First-principles data

When Ga2SbAs [I-42d] is calculated with r2SCAN+rVV10, the unit-cell volume (16 atoms) is 405.1 Å³.
We ran rev-vdW-DF2 on Ge2SbBiTe5 [P3m1] and found that its unit-cell volume is 276.2 Å³ and its number of formula units Z is 1.
When Ga2In3As2Sb3 [Cm] is calculated with DFT (PBEsol), the unit-cell volume is 588.6 Å³, the number of formula units Z is 2 and the volume per atom is 29.43 Å³.
We ran r2SCAN meta-GGA on Al4P3As [P-4m2] and found that its unit-cell volume is 168.4 Å³ and its number of formula units Z is 1.
We ran r2SCAN meta-GGA on Zn3SiGe2P6 [C2] and found that its unit-cell volume (Z = 2) is 468.5 Å³ and its volume per atom is 19.52 Å³.
When Zr6BeBr12 [R-3] is calculated with r2SCAN+rVV10, the unit-cell volume (hexagonal axes, 57 atoms) is 1524 Å³.
When InCuAg4 [P4/mmm] is calculated with r2SCAN meta-GGA, the unit-cell volume is 103.3 Å³ and the number of formula units Z is 1.
When SnGe [R-3m] is calculated with DFT-LDA, the unit-cell volume (hexagonal axes, 12 atoms) is 334.9 Å³.
When Ti2ZnSn [I-4m2] is calculated with optPBE-vdW, the unit-cell volume is 142.8 Å³, the number of formula units Z is 2 and the volume per atom is 17.84 Å³.
We ran r2SCAN meta-GGA on PtY4Se3 [I4/mmm] and found that its unit-cell volume is 389.3 Å³ and its number of atoms in the cell is 16.
We ran HSE06 hybrid DFT on Nb2MoAl [Ama2] and found that its unit-cell volume is 262.2 Å³ and its number of formula units Z is 4.
We ran r2SCAN meta-GGA on Cu2Ag2Co [Fmmm] and found that its unit-cell volume (Z = 4) is 276.8 Å³.
When Mo5Al3 [I4/mcm] is calculated with DFT (PBEsol), the unit-cell volume is 481.3 Å³, the number of formula units Z is 4 and the volume per atom is 15.04 Å³.
We ran HISS on Pt2Co3Fe2 [C2/m] and found that its unit-cell volume is 194.6 Å³ and its number of formula units Z is 2.
When Mo5V4Al [P4/mmm] is calculated with DFT (PBEsol), the unit-cell volume is 142.3 Å³ and the number of atoms in the cell is 10.
We ran DFT-LDA on ReNbS4 [P-6m2] and found that its unit-cell volume (6 atoms) is 103.4 Å³ and its volume per atom is 17.24 Å³.
We ran DFT (PBE) on Ruddlesden-Popper Sr2ZrO4 [I4/mmm] and found that its unit-cell volume is 220.5 Å³ and its number of formula units Z is 2.
When K2VSe3 [P-1] is calculated with r2SCAN+rVV10, the unit-cell volume is 361.1 Å³, the number of formula units Z is 2 and the volume per atom is 30.09 Å³.
When AgFe3 [Pm-3m] is calculated with r2SCAN meta-GGA, the unit-cell volume (4 atoms) is 53.72 Å³ and the volume per atom is 13.43 Å³.
We ran PET-MAD-S 1.6 (machine-learned potential) on BiCdCsBr6 [P-31c] and found that its unit-cell volume (Z = 2) is 750.0 Å³ and its volume per atom is 41.67 Å³.
We ran r2SCAN meta-GGA on InAgY [P-62m] and found that its unit-cell volume is 208.3 Å³, its number of atoms in the cell is 9 and its volume per atom is 23.15 Å³.
We ran r2SCAN+rVV10 on N2H10P2O8 [P21/c] and found that its unit-cell volume is 362.6 Å³ and its number of formula units Z is 2.
When Sc3BiS6 [P21/m] is calculated with r2SCAN meta-GGA, the unit-cell volume is 420.1 Å³ and the number of formula units Z is 2.
When CuYTe2O8 [P-1] is calculated with MACE-MPA-0 (machine-learned potential) (remark: doubtful: it relaxed to a cell whose proportions differ from the given one's by over 8%), the unit-cell volume (12 atoms) is 162.2 Å³.